Formula	Symmetry	System	Method	Remark	Result
SrAl₂Se₄	Cccm	Mg on the Al site (MgAl), at the chemical potential limit most favorable to the defect	r2SCAN+rVV10 with HSE06 band edges	-	E_form at the VBM (q = +3) 1.80 eV; E_form at the VBM (q = +1) 1.23 eV; E_form at the VBM (q = 0) 1.26 eV; E_form at the VBM (q = -1) 2.04 eV
BiCdS₂Br	C2/m	Cd vacancy (VCd), 2a (0, 0, 0), allowed μ_i giving the lowest defect ΔH_f	r2SCAN with HSE06 band edges	further charges may be stable	E_form at the VBM (q = +4) -1.15 eV; E_form at the VBM (q = +2) -0.13 eV; E_form at the VBM (q = 0) 1.76 eV; E_form at the VBM (q = -2) 3.59 eV